r2SCAN+rVV10 gives a Fe substitutional on Al (FeAl) in Ti3AlC2 MAX phase (1 in 8) a substitution energy of 1.94 eV.
PBEsol predicts that Sb substituting for Se (site 1 of 2) in Hf5S6Se4 [C2/m] (1 in 12) (remark: doubtful: it includes the strain energy of another functional's geometry) has a substitution energy of 2.62 eV.